First-principles data

K2Li2HfSe4 (C2/m)
functional: PBEsol
shear modulus (Hill average): 21.18 GPa
Young's modulus (Hill average): 52.56 GPa
Poisson's ratio (Hill average): 0.241
longitudinal speed of sound in a polycrystal: 3.673 km/s
transverse speed of sound in a polycrystal: 2.145 km/s

Hf3Pd4P3 (Pnma)
functional: r²SCAN
shear modulus: 73.5 GPa
Young's modulus: 195 GPa
Poisson ratio: 0.32
density: 11.3 g/cm³
hydrostatic bulk modulus: 184 GPa
universal anisotropy index: 0.30

Ag3Bi3TiS8 (R-3m)
functional: r2SCAN shifted to the HSE06 gap + SOC
refractive index at 589 nm (across c): 3.98
refractive index at 589 nm (along c): 4.28

InBr2Cl (C2)
functional: r2SCAN+rVV10
hole density of states mass: 2.4 m_e
effective density of valence states at 300 K: 9.4e+19 per cm³
distance to the next valence band: 0.05 eV

Co2AuS4 (Fd-3m)
functional: r²SCAN
remark: metallic, and in good metals electrons carry most of the heat
bulk over shear modulus: 3.26
longitudinal sound speed: 5.15 km/s
transverse sound speed: 2.40 km/s
mean sound speed: 2.71 km/s
Debye temperature: 319 K
minimum lattice thermal conductivity: 0.87 W/(m K)

Cd3Hg2Se5 (I-4m2), -2% [100] uniaxial strain
functional: PBEsol
remark: without LO-TO splitting
top optical phonon: 191 cm⁻¹

TaPt3 (Pmmn), (1 0 0) surface
functional: r²SCAN
surface energy: 2.00 J/m²

Ga5AlN5As (P3), In_Ga center (site 3 of 3), dopant: In, 6.67%
functional: PBEsol
onset of strong absorption (10 per μm): 2.984 eV
reflectance at 589 nm: 24.30 %
refractive index at 589 nm: 2.938
extinction coefficient at 589 nm: 0.130
refractive index at 193 nm: 2.388
extinction coefficient at 193 nm: 1.781

HfP2Se7 (P1)
functional: r2SCAN+rVV10
density: 4.98 g/cm³
energy above competing phases: 44 meV/atom
cohesive energy: 3.74 eV/atom

Sn3GeO8 (Immm), Sb on Sn's site, site 2a at 0 0 0
functional: HSE06
transition level above valence band (+1/0): 2.87 eV
transition level below conduction band (+1/0): 0.02 eV

Y2AgO2 (I4/mmm)
functional: r²SCAN
electrons per atom (filled shells, Ag 4d): 9.8
band centre from the Fermi level (filled shells, Ag 4d): -4.85 eV
electrons per atom (filled shells, Y 4d): 1.5
band centre from the Fermi level (filled shells, Y 4d): -4.41 eV
electrons per atom (filled shells, O 2p): 4.9
band centre from the Fermi level (filled shells, O 2p): -5.21 eV

hafnium(IV) sulfide, ultrathin sheet
functional: PBEsol
mean in-plane Young's modulus of the sheet: 80.19 N/m

BiS2 (C2/m), holes
functional: HSE06 + SOC
Seebeck coefficient at 300 K (doping 1e+18 per cm³): 514 μV/K
Seebeck coefficient at 300 K (doping 1e+19 per cm³): 322 μV/K
Seebeck coefficient at 300 K (doping 1e+20 per cm³): 162 μV/K
Seebeck coefficient at 300 K (doping 1e+21 per cm³): 50 μV/K

MgV2Te4 (C2/m)
functional: SevenNet-l3i5 (machine-learned potential)
bulk modulus: 39 GPa

CoSn2 on H-terminated diamond(001)
functional: r²SCAN
interface energy: 0.52 J/m²

dimagnesium germanide (P4/nmm)
functional: r²SCAN
width of hyperbolic range: 0.14 eV
mean interband ε2 from 800 to 2500 nm: 2.6

Ra3SrTe4 (Cmmm)
functional: HSE06
calculated band gap: 2.48 eV

HfIr2Zn (Fm-3m), Ga_Zn center, 1 in every 8 substituted
functional: HSE06
remark: doubtful
density of states within about 0.4 eV of the Fermi level: 0.269 states/eV per atom

cubic boron monoarsenide, T/K = 600
functional: r²SCAN
median free path (heat carriers): 370 nm
median speed (heat carriers): 3.7 km/s
median lifetime (heat carriers): 81 ps

Cu2GaAlSe2S2 (C2)
functional: r²SCAN
bulk over shear modulus: 2.25
longitudinal sound speed: 5.20 km/s
transverse sound speed: 2.75 km/s
mean sound speed: 3.07 km/s
Debye temperature: 337 K
minimum lattice thermal conductivity: 0.81 W/(m K)

CeSb (Fm-3m), (001) surface, 12.5 Å film
functional: PBEsol
surface energy: 0.68 J/m²

trigonal caesium antimony chloride (P321)
functional: optB86b-vdW
energy of formation: -1.65 eV per atom

Lu3BiO3 (C2/m)
functional: r²SCAN
nearest neighbours (Lu–O): 2.16 Å
nearest neighbours (Lu–Bi): 3.14 Å

CoGa4Al (I4/mcm)
functional: r²SCAN
highest phonon energy: 53 meV

ZnGe2VO6 (P21/c)
functional: r2SCAN+U
electron density of states mass: 0.44 m_e
effective density of conduction states at 300 K: 7.2e+18 per cm³
distance to the next conduction band of its spin: 1.56 eV
hole density of states mass: 23 m_e
effective density of valence states at 300 K: 2.7e+21 per cm³
distance to the next valence band of its spin: 0.00 eV

Pb4SeBr6 (Cm)
functional: r2SCAN+rVV10
volume: 30.7 Å³ per atom

HfNiIrGa (F-43m)
functional: r²SCAN
remark: metallic, and in good metals electrons carry most of the heat
bulk over shear modulus: 4.18
longitudinal sound speed: 4.37 km/s
transverse sound speed: 1.86 km/s
mean sound speed: 2.10 km/s
Debye temperature: 254 K
minimum lattice thermal conductivity: 0.74 W/(m K)

Zn2Si2SbAs3 (C2), Si vacancy
functional: r2SCAN with HSE06 band edges
remark: further charges may be stable
zero phonon line (hole capture at charge -2): 0.83 eV
relaxation energy (hole capture at charge -2): 0.17 eV
mean phonon energy (hole capture at charge -2): 18 meV
lower bound on the Huang Rhys factor (hole capture at charge -2): 9.6
classical barrier to nonradiative capture (hole capture at charge -2): 0.65 eV
emission peak if radiative (hole capture at charge -2): 0.66 eV

CaPdZn3 (Cmcm)
functional: r²SCAN
absorption of a small sphere in water (400 to 700 nm): 23 μm²/μm³
absorption of a small sphere in water (700 to 1350 nm): 3.5 μm²/μm³

K4CdNp3O12 (Im-3m)
functional: r²SCAN
energy above hull: 0.0 meV/atom
cohesive energy: 5.27 eV/atom
density: 6.34 g/cm³
formation energy with spin-orbit coupling: -2.727 eV/atom

Sr2Ag3GaSn4 (P-4m2)
functional: r²SCAN
field gradient Vzz (Sr): 2.36 ×10²¹ V/m²
field gradient's asymmetry (Sr): 0.61
quadrupole coupling size (Sr): 17.4 MHz
highest NQR line (Sr): 2.81 MHz
field gradient Vzz (Ga): -3.99 ×10²¹ V/m²
field gradient's asymmetry (Ga): 0.00

amorphous As29Si13Ge5S53
functional: HSE06
remark: a learned potential made the glass
calculated gap without tail states: 2.658 eV